Calculated properties

sodium indium tin fluoride (NaInSnF₆) (P312) was studied in HSE06+BSE, where its binding energy of the first direct exciton equals 0.985 eV, its lowest bright exciton energy equals 3.244 eV and its 589 nm refractive index with excitonic contributions included equals 1.852.

Within HSE06+BSE, NaGeO₆I (P312) (-3% biaxial strain in the (0001) plane) is found to have a binding energy of the first direct exciton of 1.595 eV, a lowest bright exciton energy of 4.602 eV and a 589 nm refractive index with excitonic contributions included of 1.840.

Within G0W0+BSE, ordered Mg₀.₅Hg₀.₅O (R-3m) (at 4 GPa) (remark: doubtful: the reference from which the result counts may be unsound) is found to have a binding energy of the first direct exciton of 0.537 eV.

MgLa2GeO6 (R-3) (-2% biaxial strain in the (0001) plane) was studied in HSE06+BSE (remark: doubtful), where its binding energy of the first direct exciton equals 0.553 eV, its lowest bright exciton energy equals 5.649 eV and its 589 nm refractive index with excitonic contributions included equals 2.136.

Within HSE06+BSE, Cl (Cmce) is found to have a binding energy of the first direct exciton of 3.357 eV and a lowest bright exciton energy of 3.342 eV.

Within HSE06+BSE, Cs2TlCl3 (Immm) (+1.5% biaxial strain in the (001) plane) is found to have a binding energy of the first direct exciton of 1.319 eV, a lowest bright exciton energy of 3.798 eV and a 589 nm refractive index with excitonic contributions included of 1.919.

SrSb₂Sc₂O₇ (R32) was studied in HSE06+BSE, where its binding energy of the first direct exciton equals 0.900 eV, its lowest bright exciton energy equals 3.975 eV and its 589 nm refractive index with excitonic contributions included equals 2.058.

Within HSE06+BSE, Sn₂H₂Cl₄ (P2₁/c) is found to have a binding energy of the first direct exciton of 0.949 eV, a lowest bright exciton energy of 3.495 eV and a 589 nm refractive index with excitonic contributions included of 2.080.

Within G0W0+BSE, rubidium yttrium scandium sulfide (Rb₂YScS₄) (P-3m1) is found to have a binding energy of the first direct exciton of 0.709 eV, a lowest bright exciton energy of 3.626 eV and a 589 nm refractive index with excitonic contributions included of 2.293.

InCl₂Br (C2/m) was studied in HSE06+BSE, where its binding energy of the first direct exciton equals 1.291 eV, its lowest bright exciton energy equals 3.458 eV and its 589 nm refractive index with excitonic contributions included equals 2.013.

ordered KTa₀.₅Nb₀.₅O₃ (R3) was studied in HSE06+BSE, where its binding energy of the first direct exciton equals 1.617 eV, its lowest bright exciton energy equals 4.392 eV and its 589 nm refractive index with excitonic contributions included equals 2.023. As measured, KTa0.5Nb0.5O3 (alloy) has a refractive index of 2.275 (film, at 488 nm).

Within HSE06+BSE, silver tin chloride (Ag₂SnCl₆) (R-3) (-3% biaxial strain in the (0001) plane) is found to have a binding energy of the first direct exciton of 0.731 eV.